First-principles data

RaSr3Zr4O12 (Amm2) by DFT-r2SCAN -> ΔE_hull 18 meV per atom, cohesion energy 6.74 eV atom⁻¹, ρ_calc 6.08 g/cm³, spin-orbit-corrected formation energy per atom -3.556 eV atom⁻¹
LiTlS2 (Pna21) by DFT-r2SCAN -> ΔE_hull 0.0 meV per atom, cohesion energy 3.15 eV atom⁻¹, ρ_calc 4.80 g/cm³, spin-orbit-corrected formation energy per atom -0.755 eV atom⁻¹
NaYCo2F8 (Cmmm, #65) by r2SCAN+U -> ΔE_hull 77 meV per atom, ρ_calc 3.94 g/cm³
CsCaVO4 (P21/m) by DFT-r2SCAN -> ΔE_hull 0.0 meV per atom, cohesion energy 5.50 eV atom⁻¹, ρ_calc 3.65 g/cm³
Ba3Ga2N4 (Pnna, #52) by DFT-r2SCAN -> ΔE_hull 0.0 meV per atom, cohesion energy 4.16 eV atom⁻¹, ρ_calc 6.16 g/cm³ [experiment: density = 6.148 g/cm³ (orthorhombic, calculated from X-ray cell)]
CaMoSbO6 (C2/c, #15) by r2SCAN+U -> ΔE_hull 101 meV per atom, ρ_calc 4.90 g/cm³, spin-orbit-corrected formation energy per atom -2.208 eV atom⁻¹
K4ThSe4 (C2/m, #12) by r2SCAN+rVV10 -> ΔE_hull 67 meV per atom, cohesion energy 3.91 eV atom⁻¹, ρ_calc 3.57 g/cm³, spin-orbit-corrected formation energy per atom -1.597 eV atom⁻¹
Ca6In2NSe (Fm-3m, #225) by r2SCAN+rVV10 -> ΔE_hull 86 meV per atom, cohesion energy 3.57 eV atom⁻¹, ρ_calc 3.36 g/cm³
Fe(VO)2(PO4)2 (P21/c, #14) by r2SCAN+U -> ΔE_hull 0.0 meV per atom, ρ_calc 3.65 g/cm³
C4HBr2NO2 (P21/c, #14) by r2SCAN+rVV10 -> ΔE_hull 224 meV per atom, cohesion energy 4.95 eV atom⁻¹, ρ_calc 2.82 g/cm³
C11H8N2OPbS (P-1, #2) by r2SCAN+rVV10 -> ΔE_hull 209 meV per atom, cohesion energy 5.19 eV atom⁻¹, ρ_calc 2.62 g/cm³, spin-orbit-corrected formation energy per atom -0.093 eV atom⁻¹
K3RuO5 (P3121, #152) by DFT-r2SCAN -> ΔE_hull 7 meV per atom, cohesion energy 4.00 eV atom⁻¹, ρ_calc 3.23 g/cm³
Sr4Tc3O10 (I4/mmm) by DFT-r2SCAN -> ΔE_hull 2 meV per atom, cohesion energy 5.70 eV atom⁻¹, ρ_calc 6.01 g/cm³
LaMoO4 (P4/nbm) by r2SCAN+U -> ΔE_hull 38 meV per atom, ρ_calc 5.91 g/cm³
Fe2InI6Cl2 (P1) by r2SCAN+U+rVV10 -> ΔE_hull 169 meV per atom, ρ_calc 4.11 g/cm³, spin-orbit-corrected formation energy per atom -0.496 eV atom⁻¹
Rb2Sr(SeO4)2 (R-3m, #166) by DFT-r2SCAN -> ΔE_hull 0.0 meV per atom, cohesion energy 4.09 eV atom⁻¹, ρ_calc 4.29 g/cm³
CsKCaH4 (I4mm, #107) by DFT-r2SCAN -> ΔE_hull 26 meV per atom, cohesion energy 2.28 eV atom⁻¹, ρ_calc 2.37 g/cm³
HgAs2S4 (C2/m, #12) by r2SCAN+rVV10 -> ΔE_hull 59 meV per atom, cohesion energy 2.87 eV atom⁻¹, ρ_calc 5.04 g/cm³, spin-orbit-corrected formation energy per atom -0.135 eV atom⁻¹
potassium trihydrogen selenite (Pbcn, #60) by r2SCAN+rVV10 -> ΔE_hull 0.0 meV per atom, cohesion energy 3.67 eV atom⁻¹, ρ_calc 3.25 g/cm³ [experiment: density = 3.08 g/cm³ (I, 298 K, X-ray)]
C6H8O4Zn (P2/c) by r2SCAN+rVV10 -> ΔE_hull 94 meV per atom, cohesion energy 4.73 eV atom⁻¹, ρ_calc 2.03 g/cm³
AmTa2O7 (C2/m, #12) by DFT-r2SCAN -> ΔE_hull 22 meV per atom, cohesion energy 6.88 eV atom⁻¹, ρ_calc 9.81 g/cm³, spin-orbit-corrected formation energy per atom -3.107 eV atom⁻¹
RbTl2In3Br6 (C2/m) by r2SCAN+rVV10 -> ΔE_hull 60 meV per atom, cohesion energy 2.83 eV atom⁻¹, ρ_calc 5.03 g/cm³, spin-orbit-corrected formation energy per atom -0.932 eV atom⁻¹
Na2LaTmTe4 (P2/m) by r2SCAN+rVV10 (remark: 4f levels left out) -> ΔE_hull 12 meV per atom, ρ_calc 5.56 g/cm³, spin-orbit-corrected formation energy per atom -1.569 eV atom⁻¹
K5AuSb2 (R-3m, #166) by r2SCAN+rVV10 -> ΔE_hull 0.0 meV per atom, cohesion energy 2.34 eV atom⁻¹, ρ_calc 3.69 g/cm³, spin-orbit-corrected formation energy per atom -0.583 eV atom⁻¹